Calculated properties

| crystal | symmetry | method | result |
|---|---|---|---|
| Hg6TeSe5 | P1 | DFT-PBEsol | unit cell volume (Z = 1) 313.5 Å³ |
| tellurium dioxide | Pnma | r2SCAN+rVV10 | unit cell volume (Z = 4) 170.9 Å³ |